Computed values

## Mo₂CaO₇ [P2₁, monoclinic]
r2SCANh results
total magnetic moment: 0.00 μB per formula unit